Calculated properties

crystal	space group	method	unit-cell volume (Z = 1) [Å³]
Li2ZnMnO4	No. 187	PET-OMat-S (machine-learned potential)	84.57